Q: What does r2SCAN give for orthorhombic GaIn₂Ir₂ (space group Immm)?
A: The plasma frequency ωp is 4.73 eV, the r.m.s. Fermi speed is 6.46 ×10⁵ m/s, the resistivity–mean free path product (ρλ) is 15.2 ×10⁻¹⁶ Ω m², the lowest plasma frequency ωp is 4.01 eV, the ωp,max is 5.67 eV and the resistivity scaling figure of merit ρλ for the best axis is 10.9 ×10⁻¹⁶ Ω m².